Computed values

Q: What does r2SCAN meta-GGA give for tetragonal intermetallic NaTl2 (I4/mmm)?
A: The bulk resistivity times mean free path along the axis where the product is largest is 19.5 ×10⁻¹⁶ Ω m².

Task: estimate the r2SCAN meta-GGA result for tetragonal calcium aluminum germanide CaAl3Ge (I4mm).
Answer: Al–Ge nearest-neighbor distance 2.53 Å, shortest Al–Al distance 2.60 Å and Ca–Ge nearest-neighbor distance 3.28 Å

Q: What does HSE06 hybrid DFT give for a (001)-oriented monoclinic intermetallic V10Co surface (C2/m) (11.1 Å film)?
A: The work function Φ is 3.91 eV.

Task: estimate the HSE06 hybrid DFT result for monoclinic CuCrP2S6 (CCPS) (P2_1/c).
Answer: calculated direct band gap 2.32 eV